We ran optB86b-vdW on Ca3Sb2I6 (space group R-3m) and found that its ΔEf is -1.33 eV per atom.
We ran hybrid DFT (HSE06) on NaAsP2Se3S3 (space group R3) and found that its calculated direct band gap is 2.66 eV.
We ran PBEsol, for the best-conducting or the mean polarisation on Mg2ZnGa2 (space group Fdd2) (wavelength: 250, thickness: 10) and found that its energy of the lowest-lying plasmon mode for the most conducting or the mean polarization is 12.60 eV.
When Cs2PdSe4 (space group C2/m) is calculated with r²SCAN+rVV10, the theoretical density is 4.97 g cm⁻³ and the cohesive energy of the solid is 3.26 eV per atom.
We ran Stillinger-Weber (force field) on sphalerite (zinc monosulfide) (-1% biaxial strain in the (001) plane) and found that its elastic strain energy is 1.163 meV per atom and its average in-plane normal stress (+ tensile, − compressive) is -0.985 GPa.
When HgCdP8 (space group P-1) is calculated with DFT (r2SCAN), the ΔEf is -0.06 eV per atom.
We ran hybrid DFT (HSE06) on Ga2Se3 (gallium sesquiselenide) (space group C2221) and found that its calculated direct band gap is 1.77 eV, its theoretical density is 4.98 g cm⁻³ and its energy relative to the most stable decomposition products is 18 meV per atom. Measurements on Ga2Se3 (α, sphalerite, F-43m) find a smallest direct gap of 2.1 eV.
When LiZnGe (space group P-6m2) is calculated with DFT (r2SCAN), the rigidity modulus is 38.7 GPa and the Young's modulus E is 95 GPa.